Computed values

At the r²SCAN+SOC level, MgS (P6_3mc) shows an energy separation of the spin-split valence bands of 0.00 meV and a spin-splitting energy ΔE (CB) of 0.00 meV.